Cu₂C₃N₃H₃I₂ (Cmc2₁, orthorhombic), holes by r2SCAN+SOC (remark: The undoped crystal's own electrons and holes change the coefficient by 10 μV/K or more up to 10¹⁹ per cm³ at 900 K, and the second set's often at heavier doping and lower temperature too. Those values hang on the gap, and on giving electrons and holes the same relaxation time. r2SCAN usually makes a gap too narrow. HSE06 gives these bands a gap of 2.00 eV) => thermoelectric power at 300 K and a carrier density of 1e+18 cm⁻³ 635 uV/K, thermoelectric power at 300 K and a carrier density of 1e+19 cm⁻³ 438 uV/K, thermoelectric power at 300 K and a carrier density of 1e+20 cm⁻³ 246 uV/K, thermoelectric power at 300 K and a carrier density of 1e+21 cm⁻³ 88 uV/K
Y6AgS4 (Cmcm) by r²SCAN => width of the hyperbolic region 0.00 eV, ⟨ε2^inter⟩ (800–2500 nm) 29
BeCdGe₂P₄ (I-4, tetragonal) by r2SCAN+SOC => S_undoped(600 K) -118 uV/K, S_undoped(900 K) -31 uV/K
CaPtZnSi2 (I-4m2) by r²SCAN => R(450 nm) 46 %, R(550 nm) 40 %, R(633 nm) 36 %, R(650 nm) 35 %
Cd3HgS2Te2 (P3m1), +1% uniaxial strain along [0001] by GGA-PBEsol => lowest zone-center optical phonon frequency (negative if imaginary) 19.39 cm^-1
La4Ge5Si2 (P2/m) by r²SCAN => mean Bader effective charge QB of La 1.41 e, mean Bader effective charge QB of Ge -0.83 e, mean Bader effective charge QB of Si -0.74 e
TiCu₃In₂ (P4/mmm, tetragonal) by optB86b-vdW => calculated VBM–CBM gap 0.0 eV
CaLaGa (Cmcm, orthorhombic) by r²SCAN => interband contribution to ε2 at 3 eV 5.7, interband contribution to ε2 at 5 eV 5.4
Cs3RbPb5Po(CO3)4F4 (R3m) by PBE0 => magnetic moment per atom 0.0 Bohr magnetons per atom
PtSSe (R-3m, rhombohedral), P_Se, 1 out of 8 by r2SCAN+D3(BJ) => calculated energy gap between occupied and unoccupied states 0.000 eV
MgB2 on diamond(001) by r²SCAN => interface energy per unit area 3.73 J m⁻²
ScPd₆Zn₅ (Cmmm, orthorhombic) by r²SCAN => R(450 nm) 50 %, R(550 nm) 51 %, R(633 nm) 56 %, R(650 nm) 58 %